Compound & Space group & Theory & Remark & Result \\
\hline
titanium disulfide (TiS2) & P-3m1, #164 & LDA & - & unit cell volume 51.75 Å³; number of formula units Z 1; volume per atom 17.25 Å³ \\
Ta3Pt3Cu4 & P3m1 & EAM (force field) & - & unit cell volume (Z = 1) 140.9 Å³ \\
silver tungsten sulfide (Ag2WS4) & I-42m, #121 & LDA & - & unit cell volume 303.3 Å³; number of atoms in the cell 14; volume per atom 21.67 Å³ \\
gamma′-Co3Ti & - & r2SCAN & doubtful & unit cell volume 46.15 Å³; number of formula units Z 1 \\
CaNi2P4 & Fddd & PBEsol & - & unit cell volume (56 atoms) 891.0 Å³ \\
V(PO4)F & P-1 & r2SCAN+U & - & unit cell volume (Z = 2) 166.5 Å³ \\
InAgKCsCl6 & F-43m, #216 & PBEsol & - & unit cell volume (40 atoms) 1098 Å³ \\
Mo3Ba4O10 & I4/mmm, #139 & r2SCAN+U & - & unit cell volume (Z = 2) 496.7 Å³; volume per atom 14.61 Å³ \\